Computed values

## chromium sesquiselenide in P3̄1c, trigonal, +1% biaxial strain in the (0001) plane
PBEsol+DMFT results
largest long-lived d-shell local moment in the paramagnetic state: 3.282 μB
highest instantaneous on-site magnetic moment of the d electrons: 3.510 μB

## CuTi₂ZrN in P4/mmm, tetragonal
PBEsol+DMFT results
largest long-lived d-shell local moment in the paramagnetic state: 0.223 μB
highest instantaneous on-site magnetic moment of the d electrons: 1.603 μB
quasiparticle mass renormalization: 1.252

## NiCo₃Pt in R3m, rhombohedral, +1.5% uniaxial strain along [010], other dimensions held
PBEsol+DMFT results
largest long-lived d-shell local moment in the paramagnetic state: 1.085 μB
highest instantaneous on-site magnetic moment of the d electrons: 1.726 μB
quasiparticle mass renormalization: 2.616

## SnCo₂Mn in Fm3̄m, cubic, +3% uniaxial strain along [110]
PBEsol+DMFT results
largest long-lived d-shell local moment in the paramagnetic state: 3.576 μB
highest instantaneous on-site magnetic moment of the d electrons: 3.722 μB

## YMn3Al9 in C2/m
PBEsol+DMFT results
largest long-lived d-shell local moment in the paramagnetic state: 0.900 μB
highest instantaneous on-site magnetic moment of the d electrons: 2.148 μB
quasiparticle mass renormalization: 1.688

## AlVLa₂O₆ in P4/mmm, tetragonal
PBEsol+DMFT results
largest long-lived d-shell local moment in the paramagnetic state: 1.876 μB
highest instantaneous on-site magnetic moment of the d electrons: 2.121 μB

## manganese monoselenide in P6₃/mmc, hexagonal
PBEsol+DMFT results
remark: not the ground state
largest long-lived d-shell local moment in the paramagnetic state: 4.007 μB
highest instantaneous on-site magnetic moment of the d electrons: 4.102 μB

## CrW₂S₄Se₂ in P3m1, trigonal, Se_W⁰ center (site 2 of 2), 36-atom cell
PBEsol+DMFT results
largest long-lived d-shell local moment in the paramagnetic state: 0.105 μB
highest instantaneous on-site magnetic moment of the d electrons: 2.055 μB